DFT results

O3PbRu (#160)
functional: PBE
remark: not the ground state
magnetic moment: 1.78 μB/formula unit

Mg4VO5 (C2/m)
functional: r²SCAN+rVV10
total spin moment per formula unit: 0.00 μB

Cu6OF11 (Amm2)
functional: r2SCAN
net moment per formula unit: 5.00 μB

BiFe2O6Ti (#146)
functional: PBEsol
magnetic moment: 0.13 μB per formula unit